Calculated properties

Q: What does r2SCAN+U give for scheelite-type BaMoO4 in I41/a?
A: The calculated least direct gap is 4.53 eV.
In experiments on it, the optical gap is 4.47 eV (scheelite, powder, ball-milled 30 min at 850 rpm, crystallite size 27 nm, UV-Vis absorption).

Task: estimate the HSE06 result for Rb3TmF6 in Fm-3m (remark: 4f levels left out).
Answer: calculated least direct gap 7.97 eV

Task: estimate the HSE06 result for BiAlO3 in R3m.
Answer: calculated least direct gap 4.15 eV

Q: What does r2SCAN+rVV10 give for CuBr in P-3m1?
A: The calculated least direct gap is 1.54 eV.
As measured, CuBr (F-43m) has a band gap of 3.0 eV.